When TiSn$_{2}$S$_{6}$ (space group No. 12) is calculated with PET-MAD-S 1.6+D3(BJ) (machine-learned potential), the cell volume V (Z = 2) is 392.2 Å³. We ran r²SCAN+rVV10 on C$_{20}$H$_{28}$Na$_{2}$O$_{26}$Zn (space group No. 12) and found that its cell volume V is 1415 Å³, its number of formula units Z is 2 and its volume per atom is 9.190 Å³. We ran DFT-LDA on Ge2Si3 (space group C2/m) and found that its cell volume V is 411.4 Å³ and its number of atoms in the cell is 20. We ran r2SCAN meta-GGA on MgIrCuAl (space group F-43m) and found that its cell volume V (16 atoms) is 222.4 Å³ and its volume per atom is 13.90 Å³. We ran DFT (PBEsol) on RbB$_{3}$S$_{5}$ (space group No. 1) and found that its cell volume V is 194.0 Å³ and its number of atoms in the cell is 9. When NbV$_{2}$P (space group No. 63) is calculated with DFT (PBEsol), the cell volume V (16 atoms) is 220.3 Å³. When K$_{3}$Sr$_{2}$As$_{3}$ (space group No. 108) is calculated with r²SCAN+rVV10, the cell volume V (32 atoms) is 1034 Å³. When Ru$_{3}$Pt$_{3}$Ga$_{10}$ (space group No. 118) is calculated with r2SCAN meta-GGA, the cell volume V (Z = 2) is 489.9 Å³. When SrZn (space group Cmcm) is calculated with r2SCAN meta-GGA, the cell volume V is 250.5 Å³, the number of formula units Z is 4 and the volume per atom is 31.31 Å³. When CsMgSb (space group P4/nmm) is calculated with PET-OMat-S+D3(BJ) (machine-learned potential), the cell volume V (6 atoms) is 211.4 Å³. We ran r2SCAN meta-GGA on CF-type CaAl$_{2}$O$_{4}$ and found that its cell volume V (Z = 4) is 263.5 Å³. We ran r2SCAN meta-GGA on LaGeSbO$_{6}$ (space group No. 149) and found that its cell volume V is 119.4 Å³ and its number of formula units Z is 1. We ran MACE-MPA-0 (machine-learned potential) on ordered Cd$_{0.5}$Hg$_{0.5}$SnSe (space group No. 6) and found that its cell volume V is 178.4 Å³ and its number of atoms in the cell is 6. We ran MACE-MPA-0 (machine-learned potential) on BiAcRb2S4 (space group P2/m, monoclinic) and found that its cell volume V is 251.3 Å³ and its number of atoms in the cell is 8. We ran r2SCAN meta-GGA on CaEuP$_{2}$O$_{7}$ (space group No. 2) and found that its cell volume V is 289.7 Å³ and its number of formula units Z is 2. When In$_{3}$AlPN$_{3}$ (space group No. 156) is calculated with r2SCAN meta-GGA, the cell volume V is 132.8 Å³ and the number of atoms in the cell is 8.